First-principles data

Calculations on Li2Se7SrTa2 (I4/mmm) with MACE-MPA-0 (machine-learned potential) yield a volume of the unit cell (Z = 2) of 560.9 Å³ and a volume per atom of 23.37 Å³.

Calculations on La3GaSe6 (Cmc21) with r2SCAN+rVV10 yield a unit cell volume (40 atoms) of 1169 Å³ and a volume per atom of 29.22 Å³.

With r²SCAN, we obtain for BPt6Y2 (P-3m1) a conventional cell volume (Z = 1) of 148.0 Å³ and a volume per atom of 16.45 Å³.

Calculations on NiB (Cmcm) with DFT-LDA yield a unit cell volume (8 atoms) of 61.40 Å³ and a volume per atom of 7.675 Å³.

With optB88-vdW, we obtain for SiSn3 (R3m) a unit cell volume (hexagonal axes) of 394.0 Å³, a number of formula units Z of 3 and a volume per atom of 32.84 Å³.

Calculations on NbPdTa (P4/nmm) with GGA-PBEsol yield a cell volume of 99.36 Å³ and a number of formula units Z of 2.

With r²SCAN, we obtain for B3Hf6Pb4 (R-3m) a cell volume V (hexagonal axes, 39 atoms) of 783.9 Å³ and a volume per atom of 20.10 Å³.

With PET-MAD-S 1.6 (machine-learned potential), we obtain for MgZnSe2 (R-3m) a volume of the unit cell (hexagonal axes) of 236.9 Å³ and a number of formula units Z of 3.

Calculations on Al2GaNP2 (Imm2) with r²SCAN yield a unit cell volume (12 atoms) of 201.1 Å³.

Calculations on C3Si4Sn (Pm) with GGA-PBEsol yield a volume of the conventional unit cell of 107.5 Å³ and a number of atoms in the cell of 8.

With r2SCAN+rVV10, we obtain for F3GeLi (R3m) a volume of the unit cell (hexagonal axes) of 193.5 Å³ and a number of formula units Z of 3.

With r2SCAN+D3(BJ), we obtain for ClCsINa (P4/mmm) a volume of the conventional unit cell of 174.2 Å³, a number of formula units Z of 1 and a volume per atom of 43.54 Å³.

Calculations on BaPd3Sb (Imma) with r2SCAN+rVV10 yield a unit cell volume (Z = 4) of 471.8 Å³.

Calculations on H8O8SnSr2 (P21/c) with r2SCAN+rVV10 yield a unit cell volume of 366.3 Å³ and a number of atoms in the cell of 38.

With r²SCAN, we obtain for As2Au2La (I4/mmm) a cell volume V (10 atoms) of 215.4 Å³ and a volume per atom of 21.54 Å³.

With GGA-PBEsol, we obtain for C3Ta2V (Immm) a unit cell volume of 123.7 Å³ and a number of formula units Z of 2.

Calculations on La2STe2 (R-3m) with MACE-MPA-0+D3(BJ) (machine-learned potential) yield a cell volume (hexagonal axes) of 518.4 Å³ and a number of atoms in the cell of 15.

With PET-OMAD-S (machine-learned potential), we obtain for Cu4TiTe4 (I-42m) a unit-cell volume (Z = 2) of 417.1 Å³.

With GGA-PBE, we obtain for CaO3Sn (I4/mcm) a cell volume V of 258.5 Å³ and a number of formula units Z of 4.

With rSCAN, we obtain for Au2NdSn2 (I4/mmm) a volume of the unit cell of 245.0 Å³ and a number of formula units Z of 2.

Calculations on Cs2AgLaCl6 (Fm-3m) with PET-MAD-S 1.6 (machine-learned potential) yield a unit cell volume of 1322 Å³, a number of formula units Z of 4 and a volume per atom of 33.06 Å³.

Calculations on HfSnTe6Zr (P3m1) with rVV10 yield a volume of the unit cell of 290.8 Å³ and a number of atoms in the cell of 9.

Calculations on cubic AlLaO3 (Pm-3m) with GGA-PBEsol yield a volume of the unit cell (Z = 1) of 53.82 Å³.

With TM, we obtain for InTeS (Cmcm) a volume of the unit cell (Z = 4) of 309.0 Å³ and a volume per atom of 25.75 Å³.